Simulation summary

MACE-MPA-0 (machine-learned potential) run on RhNi5MnTa (Pmmm) finished: unit cell volume (8 atoms) = 99.83 Å³, volume per atom = 12.48 Å³
DFT (PBE) run on L10 NiPt (P4/mmm) finished: unit cell volume = 26.82 Å³, number of formula units Z = 1, volume per atom = 13.41 Å³
r2SCAN meta-GGA run on LiBiF6 (R-3) finished: volume of the unit cell (hexagonal axes, 24 atoms) = 316.8 Å³
HSE06 hybrid DFT run on MnSi2 (P6222) finished: volume of the unit cell (9 atoms) = 102.7 Å³
r2SCAN meta-GGA run on Cd2Hg2SeTe3 (R3m) finished: cell volume (hexagonal axes) = 811.9 Å³, number of formula units Z = 3, volume per atom = 33.83 Å³
GFN1-xTB (tight binding) run on ordered In0.5Ga0.5N (P3m1) finished: cell volume = 119.6 Å³, number of atoms in the cell = 8
Stillinger-Weber (force field) run on Hg3Zn3S3TeSe2 (P31m) finished: unit cell volume = 298.6 Å³, number of formula units Z = 1, volume per atom = 24.88 Å³
EAM (force field) run on Ni2Fe5 (C2/m) finished: unit-cell volume = 162.9 Å³, number of atoms in the cell = 14
DFT (PBEsol) run on YNi2Pb (P63/mmc) finished: unit cell volume (Z = 2) = 141.5 Å³
LAK run on AgIO3 (Pca21) finished: cell volume = 663.2 Å³, number of atoms in the cell = 40
r2SCAN meta-GGA run on BiAsO4 (I41/amd) finished: volume of the conventional unit cell (Z = 4) = 341.8 Å³
r2SCAN+rVV10 run on Ga2GeTe4 (R-3m) finished: unit cell volume (hexagonal axes) = 648.5 Å³, number of atoms in the cell = 21
PET-OMat-S+D3(BJ) (machine-learned potential) run on CdCl2 (R-3m) finished: volume of the unit cell (hexagonal axes) = 226.8 Å³, number of formula units Z = 3
PET-OMat-S (machine-learned potential) run on ordered Cu5Al0.5In0.5 (P-62m) finished: volume of the unit cell = 154.2 Å³, number of atoms in the cell = 12
DFT (PBEsol) run on CuLaOS (P4/nmm) finished: conventional cell volume (8 atoms) = 129.8 Å³
r2SCAN+rVV10 run on NbAuMnS4 (P4/nmm) finished: conventional cell volume = 267.7 Å³, number of formula units Z = 2